Calculated properties

Compound & Space group & Functional & α$_{sol}$ (flat surface) [%] & −Re(ε)/Im(ε) at a wavelength of 633 nm & Reflectivity at 633 nm [%] & Visible light transmittance of a film 10 nm thick [%] & Absolute reflectance anisotropy between polarizations at 633 nm [points] & Principal plasma energy ratio ħω_p,mid/ħω_p,max \\
\hline
Ca1 Ge2 Ru2 & I4/mmm, No. 139 & DFT (r2SCAN) & 51 & 0.00 & 44 & 33 & 7 & 1 \\